Formula, Symmetry, Theory, Remark, Formation energy [eV/atom], experimental value
La4PtZn2Pd, Pmm2, DFT-PBEsol, -, -0.58, -
Sr2Cu3GaAl4, #115, DFT (r2SCAN), -, -0.28, -
Li2Sc2CO2, R-3m, DFT-PBEsol, -, -1.93, -
lithium niobite (LiNbO2), -, MACE-MPA-0 (machine-learned potential), -, -2.41, -
Rb2NaGaI4, #10, DFT (r2SCAN), -, -1.41, -
Al6TeSe5, C2/m, r2SCAN+rVV10, doubtful: it includes the strain energy of another functional's geometry, -0.40, -
2H-YCuO2, #194, r2SCAN+U, -, -2.67, -
Zn2TiNbO6, #148, DFT (r2SCAN), -, -2.46, -
TiW2Ru, #71, PET-MAD-S 1.6 (machine-learned potential), -, -0.24, -
Cu2Ti2O5, #2, DFT (r2SCAN), -, -2.35, -
Ta4MoPd, #123, DFT-PBEsol, -, -0.13, -
CaMo2O7, P21, hybrid DFT (HSE06), -, -2.23, -
NbNi, #166, DFT (r2SCAN), -, -0.21, NbNi (phase not stated): formation enthalpy -45.2 kJ/mol
CdB2O3F2, #157, SCAN+rVV10, -, -2.55, -
CaY2O2, #139, r2SCAN+rVV10, -, -2.53, -
Mo4SiO8, F-43m, DFT (r2SCAN), -, -1.98, -